Computed values

1. AlS (space group P63/mmc): rev-vdW-DF2 unit cell volume (Z = 4) 174.4 Å³
2. SnTe2 (space group Fd-3m): GGA-PBEsol volume of the conventional unit cell 1458 Å³, number of atoms in the cell 48
3. RbVO2 (space group P4/mmm, no. 123): MACE-MPA-0 (machine-learned potential) volume of the unit cell (Z = 1) 61.37 Å³
4. La3Ti2N6 (space group I4/mmm): r²SCAN cell volume (22 atoms) 320.0 Å³
5. Ca3Ni3Al (space group Cmcm, no. 63): r²SCAN unit cell volume (28 atoms) 562.0 Å³
6. ScPdAu (space group I4mm, no. 107): r²SCAN volume of the conventional unit cell 105.4 Å³, number of atoms in the cell 6
7. LaYbSe3 (space group Cmcm): r²SCAN (remark: doubtful: two programs disagree under PBEsol) unit cell volume 536.8 Å³, number of formula units Z 4
8. ordered Zr0.25Ti0.75Si2 (space group C222, no. 21): GGA-PBE unit cell volume 355.7 Å³, number of atoms in the cell 24, volume per atom 14.82 Å³